DFT results

BBrH5N (Cmc2_1, orthorhombic)
functional: HSE06+D3
volume of the unit cell: 352.2 Å³
number of atoms in the cell: 32

Al2KRbSn2 (P4mm, tetragonal)
functional: r2SCAN meta-GGA
volume of the unit cell (6 atoms): 188.2 Å³
volume per atom: 31.36 Å³

Fr2Se3Zn2 (C2/m, monoclinic)
functional: r2SCAN+rVV10
volume of the unit cell (14 atoms): 434.6 Å³
volume per atom: 31.04 Å³

Sr2Mg2Ga15 (R-3m)
functional: r2SCAN meta-GGA
volume of the unit cell (hexagonal axes): 1124 Å³
number of atoms in the cell: 57

MgGaAlSeSTe2 (P1)
functional: DFT (PBEsol)
volume of the unit cell: 192.3 Å³
number of formula units Z: 1
volume per atom: 27.47 Å³

LiPdF2 (P63/mmc)
functional: r2SCAN meta-GGA
volume of the unit cell (8 atoms): 84.80 Å³

Rb4Li4SeSTe2 (I4mm)
functional: vdW-DF-cx
volume of the unit cell (24 atoms): 678.4 Å³

CaTe4Y2 (Fd-3m, cubic)
functional: r2SCAN meta-GGA
volume of the unit cell (56 atoms): 2152 Å³
volume per atom: 38.43 Å³

Ba2ZrNbO6 (Fm-3m)
functional: PET-OMAD-S (machine-learned potential)
volume of the unit cell: 564.0 Å³
number of atoms in the cell: 40

CuIn3Sb2Te2 (Fmm2, orthorhombic)
functional: r2SCANh
volume of the unit cell (Z = 4): 1047 Å³
volume per atom: 32.72 Å³

cubic Br6K2Te
functional: r2SCAN+rVV10
volume of the unit cell (Z = 4): 1198 Å³

AlC2LiO6 (R-3, rhombohedral)
functional: HSE06 hybrid DFT
volume of the unit cell (hexagonal axes, 30 atoms): 263.1 Å³
volume per atom: 8.770 Å³

stannite Cu2S4SnZn
functional: DFT (PBEsol)
volume of the unit cell: 310.5 Å³
number of formula units Z: 2
volume per atom: 19.41 Å³

Bi2F8Fe (C2/m, monoclinic)
functional: r2SCAN+U
volume of the unit cell (Z = 2): 321.4 Å³

C9F5N (P-1, triclinic)
functional: HSE06+D3
volume of the unit cell (30 atoms): 408.3 Å³

Cu3PdV3Zn (P4mm, tetragonal)
functional: DFT-LDA
volume of the unit cell: 97.88 Å³
number of atoms in the cell: 8

ZrTiCr2As2 (Pmc21)
functional: r2SCAN meta-GGA
volume of the unit cell: 191.5 Å³
number of formula units Z: 2
volume per atom: 15.96 Å³

Br8Li3MgNa3 (R-3m, rhombohedral)
functional: r2SCAN+rVV10
volume of the unit cell (hexagonal axes, Z = 3): 1081 Å³

FeO3V (R-3, rhombohedral)
functional: r2SCAN+U
volume of the unit cell (hexagonal axes): 304.2 Å³
number of formula units Z: 6

Ba4In3Pd (Pmm2, orthorhombic)
functional: r2SCAN meta-GGA
volume of the unit cell: 313.4 Å³
number of atoms in the cell: 8
volume per atom: 39.17 Å³

CaN2Si (Pna2_1, orthorhombic)
functional: r2SCAN meta-GGA
volume of the unit cell (16 atoms): 198.2 Å³
volume per atom: 12.39 Å³

O4OsY (P2/c, monoclinic)
functional: r2SCAN meta-GGA
volume of the unit cell: 148.0 Å³
number of formula units Z: 2
volume per atom: 12.33 Å³

CTiV2 (Cmcm, orthorhombic)
functional: r2SCAN meta-GGA
volume of the unit cell (Z = 4): 183.2 Å³

Ni3Si (Pm-3m)
functional: BEEF-vdW
volume of the unit cell (Z = 1): 43.72 Å³